## Ti6BP2 [P-62m]
r²SCAN-L results
computed band gap: 0.0 eV

## SrGa2P2 [R-3m]
hybrid DFT (HSE06) results
computed band gap: 0.6 eV

## Ga5PAs2Sb2 [Imm2]
hybrid DFT (HSE06) results
computed band gap: 0.8 eV

## InAlS2Se [Cmc2_1], +1.5% biaxial strain in the (010) plane
DD-r²SCANH results
computed band gap: 2.9 eV

## Fe4CoNi15 [P4/mmm], -3% uniaxial strain along [110]
hybrid DFT (HSE06) results
computed band gap: 0.0 eV

## MoAs2 [C2/m], started as C2
hybrid DFT (HSE06) results
computed band gap: 0.0 eV
experiment: band gap 0 eV (a metal, no gap)

## Al2NP [P3m1], +1% biaxial strain in the (0001) plane, other dimensions held
r²SCAN+D3(BJ) results
computed band gap: 0.3 eV

## Ca2MgSe3 [Immm]
GW (G0W0 from r²SCAN) results
computed band gap: 4.0 eV

## Cd2HgCu2S5 [R3m]
HISS results
computed band gap: 0.0 eV

## Li2TiN2 [P-3m1], +2.4% uniaxial strain along [1-100], other dimensions held
TASK results
computed band gap: 1.5 eV

## fcc Pa
DFT (r2SCAN) results
computed band gap: 0.0 eV
experiment: Pa (phase not stated): band gap 0 eV (metallic, no gap)

## CaAg2Zn2 [I4/mmm]
hybrid DFT (HSE06) results
computed band gap: 0.0 eV

## MgCu2ZrTe4 [I-42m]
hybrid DFT (HSE06) results
computed band gap: 1.6 eV

## Ga4SnAs2Se [I-42m]
hybrid DFT (HSE06) results
computed band gap: 0.8 eV

## AgBi8Cu7O8Se2S6 [Pm]
r²SCAN+rVV10 results
computed band gap: 0.8 eV

## SrGeV2O8 [C2/m], (110) facet, 9.2 Å film
hybrid DFT (HSE06) results
computed band gap: 4.3 eV